Simulation summary

formula	space group	functional	remark	result
chalcopyrite cadmium germanium arsenide	-	r²SCAN+rVV10	-	magnetic moment per formula unit 0.00 μB
elpasolite Cs2KInF6	-	r2SCAN	-	net magnetic moment 0.00 μB per formula unit
Rb4CuAlTe4	I222	r²SCAN+rVV10	-	net magnetic moment 0.00 μB per formula unit
Eu2 Ge5 Mn2 Ru1	Ibam	PBE+U	another spin order may be lower	total spin moment 9.01 μB per formula unit